First-principles data

At the r2SCAN level, the alpha-tungsten monoboride(101) surface (terminated by half a plane of B, with B beneath) shows a work function of 4.9 eV.